At the GGA-PBE level, YAlSc2In2N6 [C2] shows a conventional cell volume (Z = 2) of 289.3 Å³.

At the r²SCAN level, Lu4B3C4 [C2/m] shows a unit-cell volume of 275.7 Å³ and a number of atoms in the cell of 22.

According to r²SCAN, CN [Pnnm] has a volume of the unit cell (Z = 4) of 49.19 Å³ and a volume per atom of 6.149 Å³.

At the HSE level, Pd4Mg3Al [I4/mmm] shows a unit cell volume (Z = 2) of 246.0 Å³.

According to HSE, CaIrCoSi2 [I-4m2] has a unit-cell volume (10 atoms) of 157.2 Å³.

At the r²SCAN level, SrMgIn3 [I-4m2] shows a cell volume (10 atoms) of 279.2 Å³ and a volume per atom of 27.92 Å³.

At the GGA-PBEsol level, Al2O3 [Cmc21] shows a unit cell volume of 265.7 Å³ and a number of formula units Z of 4.

According to r²SCAN, BaMn2Ru4O11 [P6_3mc] has a volume of the conventional unit cell (36 atoms) of 407.9 Å³.

According to HSE12+SOC, Mg2BeHg9S6Te6 [Cm] has a cell volume of 1371 Å³ and a number of formula units Z of 2.

According to r²SCAN, B2 rhodium aluminide has a unit-cell volume of 26.73 Å³ and a number of formula units Z of 1.

At the r²SCAN level, orthorhombic palladium monogermanide shows a cell volume of 129.2 Å³, a number of formula units Z of 4 and a volume per atom of 16.15 Å³.

At the r²SCAN level, Zn4Ga [P-3m1] shows a conventional cell volume (5 atoms) of 74.50 Å³.

At the MS-PBEl level, Pt4Se [P-421c] shows a cell volume V (Z = 2) of 157.7 Å³.

According to r2SCAN+D3(BJ), SiP (silicon phosphide) [R3m] has a cell volume (hexagonal axes, 12 atoms) of 243.0 Å³.

At the r2SCAN+D3(BJ) level, Nb3TeBr7 [P3m1] shows a volume of the conventional unit cell of 299.4 Å³ and a number of formula units Z of 1.

According to r2SCAN+U, La4NiFe3O12 [P-1] has a unit cell volume (20 atoms) of 240.8 Å³.

At the r²SCAN level, TaAsSe [Immm] shows a cell volume (Z = 4) of 227.3 Å³.

At the r2SCAN+D3(BJ) level, Hf2Pt3S5Se5 [P3m1] shows a unit cell volume of 319.7 Å³, a number of formula units Z of 1 and a volume per atom of 21.31 Å³.

At the PET-MAD-S 1.6 (machine-learned potential) level, RbCdIrIBr3Cl2 [P1] shows a cell volume of 303.8 Å³, a number of atoms in the cell of 9 and a volume per atom of 33.75 Å³.

At the LDA level, ZnTe [F-43m] shows a unit-cell volume (Z = 4) of 216.7 Å³ and a volume per atom of 27.08 Å³.

According to GGA-PBEsol, ordered PtGe0.125Si0.875 [Pm] has a volume of the conventional unit cell of 240.9 Å³ and a number of atoms in the cell of 16.

According to r²SCAN, Ti16Ge7C6 [P3m1] has a cell volume V of 406.0 Å³ and a number of atoms in the cell of 29.

At the r²SCAN level, Ba2CuSn3 [Fmmm] shows a cell volume (48 atoms) of 1574 Å³.

According to SevenNet-0 (machine-learned potential), ZrPtNiCu [Pmmm] has a cell volume of 60.62 Å³ and a number of formula units Z of 1.

At the r²SCAN level, Sr3MnN3 [P63/m] shows a cell volume (Z = 2) of 266.4 Å³.

According to PET-OMat-S (machine-learned potential), HMnSe2 [Cmcm] has a volume of the unit cell (16 atoms) of 306.4 Å³.

According to r2SCAN+rVV10, Cs2Rb3AgCl6 [C2/m] has a volume of the conventional unit cell (Z = 2) of 843.8 Å³.

At the r²SCAN level, YMo2Fe10 [Immm] shows a cell volume of 354.9 Å³ and a number of formula units Z of 2.

At the r²SCAN level, YAgPb2S4 [P2/m] shows a unit cell volume of 191.7 Å³, a number of formula units Z of 1 and a volume per atom of 23.96 Å³.

At the SG4 level, Cu9Sn2Rh [Immm] shows a unit cell volume (24 atoms) of 317.7 Å³ and a volume per atom of 13.24 Å³.

At the HSEsol level, La5YAu4In2 [I4mm] shows a cell volume of 642.0 Å³ and a number of formula units Z of 2.

At the r2SCAN+rVV10 level, K3InAs2 [Ibam] shows a cell volume V (24 atoms) of 790.1 Å³ and a volume per atom of 32.92 Å³.